Calculated properties

compound & space group & theory & result \\
\hline
CoAlPaO$_{6}$ & P312 & r²SCAN+U & cell volume V (9 atoms) 97.29 Å³ \\
monoclinic AlGaO$_{3}$ & C2/m & DFT-PBEsol & cell volume V (20 atoms) 202.0 Å³ \\
Ca$_{6}$Rh$_{2}$Ag & Immm & DFT-r2SCAN & cell volume V 1002 Å³; number of atoms in the cell 36 \\
Pt3SnBi2 & Cmcm & DFT-r2SCAN & cell volume V (24 atoms) 531.4 Å³ \\
GaAl$_{2}$P$_{3}$ & C222$_{1}$ & DFT-r2SCAN & cell volume V 491.2 Å³; number of atoms in the cell 24; volume per atom 20.47 Å³ \\
Zr2WO6 & C2/m & r²SCAN+U+rVV10 & cell volume V (18 atoms) 217.1 Å³ \\
(CO$_{2}$)$_{5}$(BCl$_{3}$) & P1 & r²SCAN+rVV10 & cell volume V 338.4 Å³; number of atoms in the cell 19; volume per atom 17.81 Å³ \\
cesium vanadium trioxide & Pbcm & r²SCAN+rVV10 & cell volume V 372.8 Å³; number of atoms in the cell 20 \\
Sc5Ga3 & P63/mcm & DFT-PBE & cell volume V (16 atoms) 338.7 Å³; volume per atom 21.17 Å³ \\
NdNiBN & P4/nmm & r²SCAN+rVV10 & cell volume V (8 atoms) 98.40 Å³ \\
Hf3ZrAu6In6 & I-42m & DFT-r2SCAN & cell volume V (32 atoms) 634.9 Å³ \\
A15 Nb$_{3}$Te & - & PET-OMAD-S (machine-learned potential) & cell volume V (8 atoms) 143.3 Å³ \\
Nb$_{3}$Co$_{3}$GeSi$_{2}$ & P-6 & rVV10 & cell volume V 125.7 Å³; number of formula units Z 1 \\
La2STeH2 & P-3m1 & DFT-r2SCAN & cell volume V 123.0 Å³; number of atoms in the cell 6; volume per atom 20.50 Å³ \\
beta-MgMoO4 & C2/m & DFT-r2SCAN & cell volume V (48 atoms) 639.8 Å³; volume per atom 13.33 Å³ \\
Ta$_{2}$AgCl$_{12}$ & P-1 & rVV10 & cell volume V (15 atoms) 379.6 Å³ \\
La$_{2}$IrNi & R3m & rVV10 & cell volume V (hexagonal axes) 337.9 Å³; number of atoms in the cell 12 \\
K2ThRe2N6 & C2/m & DFT-r2SCAN & cell volume V 418.7 Å³; number of atoms in the cell 22; volume per atom 19.03 Å³ \\
zirconium(III) nitride & P-62m & DFT-HSE06 & cell volume V 78.09 Å³; number of atoms in the cell 6 \\
Cs2InAlBr2Cl4 & I4/mmm & DFT-PBE & cell volume V 678.4 Å³; number of atoms in the cell 20 \\
MnGa$_{4}$ & Im-3m & DFT-r2SCAN & cell volume V (10 atoms) 173.0 Å³ \\
Na$_{2}$Cu$_{3}$O$_{4}$ & C2/m & DFT-r2SCAN & cell volume V (Z = 2) 196.6 Å³ \\
VIrRh$_{4}$ & Cmmm & DFT-PBEsol & cell volume V (12 atoms) 161.1 Å³; volume per atom 13.42 Å³ \\
Al4GaSb5 & I-4 & DFT-PBEsol & cell volume V (20 atoms) 584.0 Å³; volume per atom 29.20 Å³ \\